Q: What does r²SCAN give for BiAlO3 [P4mm]?
A: The cell volume V is 58.96 Å³ and the number of formula units Z is 1.